crystal	symmetry	theory	net magnetic moment [μB/atom]
InGeSb	Pbcn	r²SCAN+rVV10	0.00